Computed values

- Mn₄FeCo₃ (space group Immm, #71): r2SCAN plasma frequency 2.30 eV, rms Fermi velocity 3.17 ×10⁵ m/s, resistivity times mean free path 33.9 ×10⁻¹⁶ Ω m², lowest plasma frequency 0.76 eV, highest plasma frequency 3.09 eV, resistivity times mean free path along best axis 21.0 ×10⁻¹⁶ Ω m²
- La₄In₂O (space group I4/mmm, #139): r2SCAN plasma frequency 1.60 eV, rms Fermi velocity 2.87 ×10⁵ m/s, resistivity times mean free path 59.5 ×10⁻¹⁶ Ω m², lowest plasma frequency 1.51 eV, highest plasma frequency 1.76 eV, resistivity times mean free path along best axis 50.1 ×10⁻¹⁶ Ω m²
- Zr₄PdSn (space group P4/mcc, #124): r2SCAN plasma frequency 2.83 eV, rms Fermi velocity 2.56 ×10⁵ m/s, resistivity times mean free path 17.8 ×10⁻¹⁶ Ω m², lowest plasma frequency 2.21 eV, highest plasma frequency 3.76 eV, resistivity times mean free path along best axis 11.5 ×10⁻¹⁶ Ω m²
- Ti3TaIn2 (space group P-3m1): r2SCAN plasma frequency 2.24 eV, rms Fermi velocity 2.20 ×10⁵ m/s, resistivity times mean free path 22.5 ×10⁻¹⁶ Ω m², lowest plasma frequency 1.95 eV, highest plasma frequency 2.37 eV, resistivity times mean free path along best axis 20.3 ×10⁻¹⁶ Ω m²
- Li₃Sr₃Ni₄N₄ (space group Immm, #71): r2SCAN plasma frequency 2.67 eV, rms Fermi velocity 3.36 ×10⁵ m/s, resistivity times mean free path 24.9 ×10⁻¹⁶ Ω m², lowest plasma frequency 0.48 eV, highest plasma frequency 4.51 eV, resistivity times mean free path along best axis 8.84 ×10⁻¹⁶ Ω m²
- MgHf3Zr4N8 (space group R-3m): r2SCAN plasma frequency 5.97 eV, rms Fermi velocity 7.55 ×10⁵ m/s, resistivity times mean free path 11.1 ×10⁻¹⁶ Ω m², lowest plasma frequency 5.50 eV, highest plasma frequency 6.18 eV, resistivity times mean free path along best axis 10.4 ×10⁻¹⁶ Ω m²
- LaAu₂Zn₃ (space group P6/mmm, #191): r2SCAN plasma frequency 5.39 eV, rms Fermi velocity 6.51 ×10⁵ m/s, resistivity times mean free path 12.1 ×10⁻¹⁶ Ω m², lowest plasma frequency 5.04 eV, highest plasma frequency 6.04 eV, resistivity times mean free path along best axis 10.7 ×10⁻¹⁶ Ω m²
- Ca₂PdP₂ (space group C2/m, #12): r2SCAN plasma frequency 1.74 eV, rms Fermi velocity 3.18 ×10⁵ m/s, resistivity times mean free path 64.9 ×10⁻¹⁶ Ω m², lowest plasma frequency 1.28 eV, highest plasma frequency 2.01 eV, resistivity times mean free path along best axis 54.5 ×10⁻¹⁶ Ω m²
- La2RuAuN (space group P4/mmm): r2SCAN plasma frequency 4.34 eV, rms Fermi velocity 6.32 ×10⁵ m/s, resistivity times mean free path 17.1 ×10⁻¹⁶ Ω m², lowest plasma frequency 4.31 eV, highest plasma frequency 4.42 eV, resistivity times mean free path along best axis 17.0 ×10⁻¹⁶ Ω m²
- Nb₄NiSi (space group I422, #97): r2SCAN plasma frequency 2.53 eV, rms Fermi velocity 2.11 ×10⁵ m/s, resistivity times mean free path 17.6 ×10⁻¹⁶ Ω m², lowest plasma frequency 2.46 eV, highest plasma frequency 2.66 eV, resistivity times mean free path along best axis 16.1 ×10⁻¹⁶ Ω m²
- Y6Ir2In (space group Immm): r2SCAN plasma frequency 1.62 eV, rms Fermi velocity 1.94 ×10⁵ m/s, resistivity times mean free path 40.1 ×10⁻¹⁶ Ω m², lowest plasma frequency 1.51 eV, highest plasma frequency 1.78 eV, resistivity times mean free path along best axis 32.8 ×10⁻¹⁶ Ω m²
- Ca₄Zn₂In (space group R3̄m, #166): r2SCAN plasma frequency 3.20 eV, rms Fermi velocity 3.96 ×10⁵ m/s, resistivity times mean free path 21.9 ×10⁻¹⁶ Ω m², lowest plasma frequency 3.09 eV, highest plasma frequency 3.40 eV, resistivity times mean free path along best axis 21.8 ×10⁻¹⁶ Ω m²
- Sr₂Au₇Ga₁₂ (space group P3̄, #147): r2SCAN plasma frequency 4.28 eV, rms Fermi velocity 6.33 ×10⁵ m/s, resistivity times mean free path 18.1 ×10⁻¹⁶ Ω m², lowest plasma frequency 4.00 eV, highest plasma frequency 4.79 eV, resistivity times mean free path along best axis 14.9 ×10⁻¹⁶ Ω m²
- MgIn₂Al (space group I4̄m2, #119): r2SCAN plasma frequency 9.24 eV, rms Fermi velocity 13.7 ×10⁵ m/s, resistivity times mean free path 8.18 ×10⁻¹⁶ Ω m², lowest plasma frequency 9.13 eV, highest plasma frequency 9.46 eV, resistivity times mean free path along best axis 7.99 ×10⁻¹⁶ Ω m²
- Eu₄P₂I₃ (space group P3̄m1, #164): r2SCAN+rVV10 plasma frequency 0.84 eV, rms Fermi velocity 0.85 ×10⁵ m/s, resistivity times mean free path 65.7 ×10⁻¹⁶ Ω m², lowest plasma frequency 0.13 eV, highest plasma frequency 1.02 eV, resistivity times mean free path along best axis 44.5 ×10⁻¹⁶ Ω m²
- Ti₂PdAuAl₂ (space group P6̄m2, #187): r2SCAN plasma frequency 3.71 eV, rms Fermi velocity 4.36 ×10⁵ m/s, resistivity times mean free path 16.8 ×10⁻¹⁶ Ω m², lowest plasma frequency 3.08 eV, highest plasma frequency 4.72 eV, resistivity times mean free path along best axis 11.3 ×10⁻¹⁶ Ω m²